[HSEsol] K3YF6 (P21/c): cell volume V = 363.8 Å³, number of formula units Z = 2, volume per atom = 18.19 Å³
[DFT-PBEsol] GaAlAsN (Cm): conventional cell volume (Z = 6) = 376.9 Å³
[SevenNet-0 (machine-learned potential)] Ni2Fe2Co3 (R3m): volume of the unit cell (hexagonal axes) = 230.3 Å³, number of atoms in the cell = 21
[r2SCAN+rVV10] YbCl2 (Pnnm): conventional cell volume = 162.2 Å³, number of atoms in the cell = 6, volume per atom = 27.03 Å³
[DFT-r2SCAN] SrHfPtAu2 (Pmmn): unit cell volume (Z = 2) = 231.6 Å³
[r2SCAN+D3(BJ)] Sr2SnI6 (C2/m): unit cell volume = 800.3 Å³, number of formula units Z = 2
[PET-MAD-S 1.6+D3(BJ) (machine-learned potential)] Cs3Sc2AlSb3H3 (R3): conventional cell volume (hexagonal axes) = 1113 Å³, number of formula units Z = 3
[DFT-r2SCAN] PuZrF7 (P21): volume of the conventional unit cell (18 atoms) = 303.5 Å³
[DFT-PBEsol] FrK2AgAu2As2 (C2/m): cell volume V = 452.3 Å³, number of atoms in the cell = 16
[DFT (LDA)] ZrTe2 (C2/m): unit cell volume = 505.5 Å³, number of formula units Z = 6
[DFT-PBEsol] Bi (P4/nmm): unit cell volume = 66.55 Å³, number of atoms in the cell = 2
[r2SCAN+D3(BJ)-ATM] LaSiGeTaO8 (I-4m2): unit cell volume = 291.0 Å³, number of formula units Z = 2, volume per atom = 12.13 Å³
[DFT-r2SCAN] MgHfAgB3 (R-3m): unit cell volume (hexagonal axes, Z = 6) = 431.3 Å³, volume per atom = 11.98 Å³
[r2SCAN+D3(BJ)] 1T-VS2: volume of the unit cell = 52.07 Å³, number of atoms in the cell = 3
[PET-OMAD-S (machine-learned potential)] Hf2O (P-3m1): unit cell volume = 45.00 Å³, number of formula units Z = 1
[PET-MAD-S 1.6 (machine-learned potential)] SrAgAs (P63/mmc): cell volume V = 149.1 Å³, number of formula units Z = 2
[DFT-PBEsol] Ga4NP2Sb (P3m1): conventional cell volume = 157.4 Å³, number of atoms in the cell = 8
[SevenNet-l3i5 (machine-learned potential)] TaTiC (R3m): volume of the conventional unit cell (hexagonal axes) = 492.1 Å³, number of formula units Z = 12
[r2SCAN+rVV10] ReSeS (P2/m): cell volume = 234.0 Å³, number of formula units Z = 4, volume per atom = 19.50 Å³
[DFT-r2SCAN] Co2MnSi (Imm2): unit cell volume (8 atoms) = 90.56 Å³
[DFT-r2SCAN] Zr3N (P-31m): unit-cell volume = 147.9 Å³, number of atoms in the cell = 8, volume per atom = 18.49 Å³
[MACE-MPA-0+D3(BJ) (machine-learned potential)] Lu2O2Se (P-3m1): unit cell volume (5 atoms) = 78.96 Å³
[DFT-PBE] rock-salt CdO: volume of the unit cell (8 atoms) = 109.2 Å³, volume per atom = 13.65 Å³
[bond-order (force field)] Cd3Se2Te (P63mc): cell volume (12 atoms) = 354.8 Å³
[r2SCAN+D3(BJ)-ATM] BaLaHf2O5 (P4/mmm): cell volume V (Z = 1) = 134.7 Å³
[DFT-r2SCAN] K3U4O12 (P4mm): unit cell volume = 311.4 Å³, number of atoms in the cell = 19
[AM05] fluorite-type CoSi2: unit cell volume (12 atoms) = 149.1 Å³
[GFN1-xTB (tight binding)] fcc Ag: volume of the conventional unit cell (4 atoms) = 75.61 Å³, volume per atom = 18.90 Å³
[DFT-r2SCAN] CuGa3P2Se2 (P-4m2): unit cell volume = 168.1 Å³, number of atoms in the cell = 8
[DFT-r2SCAN] La2ZnIn3 (Cm): cell volume V (12 atoms) = 322.7 Å³
[DFT-PBE] PtCu5 (C2/m): unit-cell volume (Z = 2) = 152.2 Å³, volume per atom = 12.68 Å³
[r2SCAN+rVV10] TiAg2Al (Fm-3m): cell volume V (16 atoms) = 260.1 Å³, volume per atom = 16.26 Å³